First-principles data

According to GGA-PBEsol, the Hf-Ir-Sn compound HfIrSn in No. 216 has a unit-cell volume of 250.0 Å³, a number of atoms in the cell of 12 and a volume per atom of 20.83 Å³.
According to GGA-PBEsol, the Zr-Au-Ga compound Zr₂AuGa in No. 65 has a unit cell volume of 148.9 Å³, a number of atoms in the cell of 8 and a volume per atom of 18.61 Å³.
According to r²SCAN, BaBeSi3O8 in P3 has a cell volume V of 178.6 Å³ and a number of atoms in the cell of 13.
At the PET-OMAD-S (machine-learned potential) level, vacancy-ordered double perovskite rubidium hexachlorotitanate in No. 225 shows a cell volume V (36 atoms) of 971.2 Å³.
According to GGA-PBE, AlGaP2 in P3m1 has a unit cell volume of 166.8 Å³ and a number of formula units Z of 2.
According to r²SCAN, the Mg-Au-Cu compound Mg₄Au₃Cu in No. 166 has a unit cell volume (hexagonal axes) of 407.0 Å³ and a number of formula units Z of 3.
At the r²SCAN level, AlB2-type MgB2 in P6/mmm shows a volume of the unit cell (Z = 1) of 28.65 Å³.
At the GGA-PBEsol level, Cu₂CdSiSeTe₃ in No. 8 shows a unit cell volume of 413.7 Å³ and a number of formula units Z of 2.